DFT results

We ran PET-MAD corrected by r2SCAN, by classical dynamics on Na3BaH5 (Cmcm) (element: H, temperature: 600, vacancies: 2) and found that its log₁₀ D*(H) (value or upper bound, 600 K, 2% H vacancies, MD with a DFT-corrected MLIP) is -6.32 cm²/s, its base-10 logarithm of the partial ionic conductivity of hydrogen at 600 K with 2% of H sites unoccupied (value or upper bound) is -1.29 log₁₀ of S/cm and its Arrhenius activation energy of hydrogen diffusivity with 2% of hydrogen sites unoccupied from MD simulations using a DFT-corrected machine-learning potential is 0.49 eV.